Task: estimate the DFT (PBEsol) result for ZnHgMg<sub>2</sub>Te<sub>4</sub> (Pm, No. 6).
Answer: directional harmonic mean hole mass ⟨1/m<sub>h</sub>*⟩⁻¹ 0.151 m₀

Q: What does HSE06 hybrid DFT give for Al<sub>i</sub> in yttrium aluminum garnet (Y<sub>3</sub>Al<sub>5</sub>O<sub>12</sub>) (remark: further charges may be stable)?
A: The ε(+2/+3) − E<sub>v</sub> is 5.12 eV, the E<sub>c</sub> − ε(+2/+3) is 1.19 eV, the ε(+1/+2) − E<sub>v</sub> is 5.27 eV and the E<sub>c</sub> − ε(+1/+2) is 1.04 eV.

Q: What does SevenNet-0 (machine-learned potential) give for Sc<sub>4</sub>N<sub>2</sub>Se<sub>3</sub> (C2/m, No. 12)?
A: The ΔH<sub>f</sub> is -1.77 eV/atom.

Q: What does HSE06 hybrid DFT give for IrSr<sub>2</sub>H<sub>5</sub> (I4mm, No. 107) (+3.6% uniaxial deformation along [001])?
A: The calculated E<sub>g</sub> (direct) is 1.319 eV, the strain energy per atom is 4.781 meV atom⁻¹ and the uniaxial stress σ (positive in tension) is 3.067 GPa.

Task: estimate the r2SCAN meta-GGA result for Na2CaCd2Te4 (C2/m).
Answer: ΔH<sub>f</sub> -1.00 eV/atom

Task: estimate the r2SCAN meta-GGA result for Ti<sub>6</sub>BP<sub>2</sub> (P-62m, No. 189).
Answer: incompressibility 170 GPa

Q: What does DFT (PBEsol) give for Mg2NbPd2Au (I4/mmm)?
A: The calculated band gap E<sub>g</sub> is 0.00 eV.

Task: estimate the r2SCAN meta-GGA result for PdCu<sub>2</sub>AgF<sub>8</sub> (C2/m, No. 12) (remark: without LO-TO splitting).
Answer: highest phonon wavenumber at q = 0 (without LO–TO splitting) 480 cm^-1